Computed values

We ran HSE06 on SmAgS2 [P43212] (remark: 4f levels left out) and found that its calculated band gap is 2.8 eV.